Simulation summary

According to DFT (r2SCAN), Ti2ZnN (space group P63/mmc) (remark: metallic, and in good metals electrons carry most of the heat) has an electron thermal conductivity k_e at 300 K (WF law) of 21 W/m·K, a ratio of bulk modulus to shear modulus of 1.49, a longitudinal wave speed c_L of 7.21 km/s, a sound velocity v_T (shear mode) of 4.29 km/s, a Debye-averaged speed of sound of 4.75 km/s, a Debye temperature of 601 K and a theoretical minimum κ_L of 1.6 W/m·K.

At the hybrid DFT (HSE06) level, Gd2AsO5 (space group P4/n, No. 85) shows a theoretical E_g of 4.17 eV.

According to DFT-PBEsol, Rh7Ni5 (space group Pmm2, No. 25) has a ΔE_f of 0.06 eV per atom.

At the DFT (r2SCAN) level, YZnAsO (space group P4/nmm, No. 129) shows a mean on-site force constant Φ_ii of Y of 181 N/m, a mean on-site force constant Φ_ii of Zn of 83 N/m, a mean on-site force constant Φ_ii of As of 115 N/m and a mean on-site force constant Φ_ii of O of 175 N/m.

At the DFT (r2SCAN) level, ordered Mg0.75Cd0.25Se (space group P-43m, No. 215) shows a NLO coefficient d_powder of 6.07 pm/V, a maximum SHG coefficient d for parallel pump and harmonic polarizations of 8.29 pm/V, a n of 2.166 and a Miller's delta of 0.121 pm/V.

According to DFT (r2SCAN), CuBeSe2 (space group I-42d, No. 122) (remark: the magnetic order is undecided) has a magnetic moment of 0.07 μB per atom.

At the DFT (r2SCAN) level, BaSrZn2O2Te2 (space group P3m1, No. 156) (300 K) shows a cutoff frequency for 50% of the phonon heat transport of 48 1/cm and a cutoff frequency for 90% of the phonon heat transport of 103 1/cm.

At the r2SCAN+U level, BaCo2(PO4)2·H2O (space group C2, No. 5) shows an energy above the ground-state hull of 6 meV/atom and a crystal density of 4.09 g/cm^3.

According to DFT (r2SCAN), La3RuAg2 (space group P2/m, No. 10) has an ε″ (interband, 3 eV) of 11 and an ε″ (interband, 5 eV) of 6.4.

According to HSE06 with r2SCAN's spin-orbit shift, a bilayer with ZrSSe on top of HfSe2 has a theoretical band gap E_g of the bottom layer of 1.132 eV and a theoretical band gap E_g of the top layer of 1.376 eV.

At the DFT (r2SCAN) level, Hf2ZrTiN (space group P4/mmm) shows an intraband plasma frequency of 2.84 eV, a Fermi-surface rms average of v_F of 3.07 ×10⁵ m/s, a ρλ of 19.6 ×10⁻¹⁶ Ω m², a lowest Drude plasma frequency of 2.83 eV, a maximum plasma energy ħω_p of 2.84 eV and a figure of merit ρλ along the optimal transport axis of 19.4 ×10⁻¹⁶ Ω m².

According to DFT (r2SCAN), HfZr2Ni4Sb4 (space group I-42m, No. 121) (600 K) has a phonon thermal conductivity of 3.9 W/m·K, a κ_L (isotopically pure) of 3.9 W/m·K, a lattice thermal conductivity of a polycrystal with 100 nm grains of 2.8 W/m·K, a lattice component of thermal diffusivity of 1.9 mm²/s, an isochoric volumetric heat capacity of 2.04 MJ/(m³ K) and an anharmonic phonon line width in % of frequency (heat-capacity-weighted average) of 1.4.

At the DFT (r2SCAN) level, Cu3Al (space group I4/mmm, No. 139) (remark: metallic, and in good metals electrons carry most of the heat) shows an electron thermal conductivity k_e at 300 K (WF law) of 160 W/m·K, a ratio of bulk modulus to shear modulus of 3.71, a longitudinal wave speed c_L of 5.24 km/s, a sound velocity v_T (shear mode) of 2.34 km/s, a Debye-averaged speed of sound of 2.64 km/s, a Debye temperature of 342 K and a theoretical minimum κ_L of 1.0 W/m·K.

According to HSE06+SOC, CuGa2AsS2 (space group I-4m2, No. 119) has a Seebeck coefficient at zero doping and T = 600 K of -532 μV/K and a Seebeck coefficient at zero doping and T = 900 K of -345 μV/K.

At the DFT (r2SCAN) level, PtIn2 (space group Fm-3m) (+2.4% biaxial strain in the (111) plane, other dimensions held) shows a lowest zone-centre optic mode frequency (negative when imaginary) of 116.7 1/cm.

According to DFT-PBEsol, SrIrCuZn (space group R3m) (-1.5% uniaxial strain along [1-100]) has a lowest zone-centre optic mode frequency (negative when imaginary) of 64.15 1/cm.

According to DFT (r2SCAN), TaVC2 (space group R-3m, No. 166) (remark: without LO-TO splitting) has a top zone-centre optical mode of 709 1/cm.

According to hybrid DFT (HSE06), a complex of a Zr-for-In substitution and a C-for-O substitution in bixbyite In2O3 (remark: C_O–Zr_In(+2) has rearranged away from the named sites) has a (+2/0) level relative to the valence band maximum of 2.49 eV and a (+2/0) level's depth below the conduction band minimum of 0.11 eV.

According to DFT (r2SCAN), Nb5MoB12(10-16) (space group P6/mmm, No. 191) has an E_vac − E_F of 4.43 eV.

At the DFT (r2SCAN) level, Ba3In2Al2 (space group C2/m, No. 12) shows a reflectance at 450 nm of 47 %, a reflectance at 550 nm of 42 %, a reflectance at 633 nm of 46 % and a reflectance at 650 nm of 47 %.

According to r2SCAN+rVV10, PuI2F4 (space group P-1, No. 2) has a volume per atom of 22.4 Å³/atom.

According to r2SCAN+rVV10, NaCuCrTe3 (space group P2_1/m, No. 11) has an absolute value of the nuclear quadrupole coupling constant of copper of 11.1 MHz, a highest zero-field quadrupole resonance frequency of the Cu nuclei of 6.36 MHz, a principal component of the electric field gradient at the chromium site of 0.86 ×10²¹ V/m², a η_Q(Cr) of 0.53, an absolute value of the nuclear quadrupole coupling constant of chromium of 3.12 MHz and a highest zero-field quadrupole resonance frequency of the Cr nuclei of 1.63 MHz.

According to DFT (r2SCAN), Ti2W3Si4 (space group P2_1/c, No. 14) has an unscreened Drude plasma energy of 3.32 eV, a minimum Drude plasma frequency over polarization directions of 3.15 eV, a first (lowest) plasmon energy of 21.13 eV, a −ε′/ε″ (633 nm) of 0.14, a solar absorptance α_s (opaque) of 40 % and a visible light transmittance of a 10 nm film of 31 %.

At the hybrid DFT (HSE06) level, a complex of a substitutional Si atom and a substitutional P atom in cubic diamond (C) shows a pair binding energy (P_C^+1 + Si_C^0 → (P_C-Si_C)^+1, > 0 is attractive) of -1.85 eV and a pair binding energy (P_C^0 + Si_C^0 + e⁻ → (P_C-Si_C)^-1, > 0 is attractive) of -1.01 eV.